Compound, Space group, System, Method, Remark, Result, observed
KBa2LaF8, I-4m2, -, r2SCAN shifted to the HSE06 gap, -, direct optical absorption onset E_onset at 1 μm⁻¹ 9.01 eV; theoretical onset–gap separation (E_onset − E_gap) 0.13 eV; direct optical absorption onset E_onset at 10 μm⁻¹ 9.12 eV; direct absorption coefficient at 589 nm 0.00 per μm; η_max of an ideal 0.5 μm thick solar cell (direct transitions only) 0.0 %, -
tetragonal SrCoNiAs2, No. 119, -, DFT (r2SCAN), -, resistivity–mean free path product along the worst axis 19.3 ×10⁻¹⁶ Ω m²; transport spin polarization 37 %, -
β-MgCl2, -, 300 K, r2SCAN+rVV10, -, median vg of heat-carrying phonons along the κ_max direction 2.6 km s⁻¹; τ_median of heat carriers along the axis of largest κ 4.2 ps, -
orthorhombic YTiAu6, No. 25, -, DFT (PBEsol), -, lowest zone-centre optic mode frequency (negative when imaginary) 62.35 cm⁻¹, -
tetragonal MgIn2Se4, No. 121, "biaxially strained by +1.6% in the (110) plane, cell otherwise fixed", PET-MAD-S 1.6 (machine-learned potential), -, lowest zone-centre optic mode frequency (negative when imaginary) 65.55 cm⁻¹, -
orthorhombic Mg3ZnSe2S2, No. 35, "(1,1) superlattice", hybrid DFT (HSE06), -, theoretical VBM–CBM gap 3.45 eV, -
tetragonal Ba3Sn2, No. 96, p-type conduction, HSE06 + SOC, -, thermoelectric power at 600 K and a carrier density of 1e+18 cm⁻³ 384 uV/K; thermoelectric power at 600 K and a carrier density of 1e+19 cm⁻³ 507 uV/K; thermoelectric power at 600 K and a carrier density of 1e+20 cm⁻³ 315 uV/K; thermoelectric power at 600 K and a carrier density of 1e+21 cm⁻³ 123 uV/K, -
hexagonal Ca3GaN3, No. 176, p-type conduction, HSE06 + SOC, -, thermoelectric power at 300 K and a carrier density of 1e+18 cm⁻³ 672 uV/K; thermoelectric power at 300 K and a carrier density of 1e+19 cm⁻³ 474 uV/K; thermoelectric power at 300 K and a carrier density of 1e+20 cm⁻³ 276 uV/K; thermoelectric power at 300 K and a carrier density of 1e+21 cm⁻³ 91 uV/K, -
BaTb2O4, Pnma, at 300 K, DFT (r2SCAN), -, κL ∥ a (within one 100 nm grain) 2.6 W/mK; lattice thermal conductivity along the b axis within a single 100 nm grain 6.3 W/mK; lattice thermal conductivity along the c axis within a single 100 nm grain 2.3 W/mK, -
LiTl2RhBr6, P-3m1, -, hybrid DFT (HSE06), -, theoretical VBM–CBM gap 2.63 eV, -
trigonal Y2Pt5Ga4, No. 164, -, DFT (r2SCAN), -, volumetric mass density 11.70 g/cc; energy relative to competing phases 48 meV per atom; cohesive energy (E_coh) 5.35 eV per atom; density of states at the Fermi level 0.42 per eV per atom, -
rhombohedral Hg, No. 166, -, DFT (r2SCAN), -, intensity reflection coefficient at 450 nm 64 %; intensity reflection coefficient at 550 nm 47 %; intensity reflection coefficient at 633 nm 34 %; intensity reflection coefficient at 650 nm 35 %, -
zinc-blende GeSi, F-43m, B on Ge's site, r2SCAN with HSE06 band edges, -, transition level ε(0/-1) measured from the VBM 0.03 eV; transition level ε(0/-1) measured down from the CBM 1.07 eV, -
SnV4O12, C2/c, -, DFT (PBEsol), -, modulus of rigidity 44 GPa; E 107 GPa, -
orthorhombic Mg2SnO4, No. 55, -, DFT (r2SCAN), -, E_above_hull 43 meV per atom; cohesive energy (E_coh) 5.05 eV per atom; volumetric mass density 4.95 g/cc; formation energy per atom including spin-orbit coupling -2.464 eV per atom, Mg2SnO4 (Fd-3m): density 4.74 g/cm³
tetragonal Y5Ag(110), No. 123, thickness t = 7.5 Å, r2SCAN+D3(BJ)+SOC, -, surface energy 1.12 J m⁻², -
orthorhombic Ca3VN3, No. 63, neutral missing N atom, DFT (r2SCAN), -, change in net spin moment caused by a single vacancy 1 Bohr magnetons, -
CuZn(110) on N-ended TaN(11−21) (ε-TaN structure), -, -, r2SCAN+rVV10, -, "W_sep 2.10 J m⁻²; min(W_sep, 2γ_metal) 2.10 J m⁻²; contact angle 72.6 degrees; equilibrium interfacial distance d0 1.27 Å", -
monoclinic AgHgCl4, No. 14, -, r2SCAN+rVV10 shifted to the HSE06 gap, -, theoretical onset–gap separation (E_onset − E_gap) 0.21 eV; direct optical absorption onset E_onset at 10 μm⁻¹ 1.56 eV; direct absorption coefficient at 589 nm 2.2 per μm; η_max of an ideal 0.5 μm thick solar cell (direct transitions only) 25.5 %, -
trigonal BaCaFe4O8, No. 162, -, r2SCAN+U shifted to the HSE06 gap, -, direct optical absorption onset E_onset at 1 μm⁻¹ 4.76 eV; theoretical onset–gap separation (E_onset − E_gap) 0.02 eV; direct optical absorption onset E_onset at 10 μm⁻¹ 4.84 eV; direct absorption coefficient at 589 nm 0.00 per μm; η_max of an ideal 0.5 μm thick solar cell (direct transitions only) 0.0 %, -
TmTl, Pm-3m, -, DFT (r2SCAN), -, N(EF) 0.72 per eV per atom, -
rhombohedral RbCd2BO3Br2, No. 155, -, DFT (LDA), without LO-TO splitting, highest optical phonon frequency at Γ 1252 cm⁻¹, -
cubic Ru2ZrGe, No. 225, 99Ru Mössbauer resonance, DFT (r2SCAN), -, isomer shift (IS) at the Ru site relative to Ru metal -0.58 mm/s; nuclear quadrupole coupling constant of ruthenium 0.00 mm/s, -
MnS6F2, C2/m, "sheet, 1 layer", HSE06+D3, not the ground state, surface ionization potential (IP) 6.49 eV, -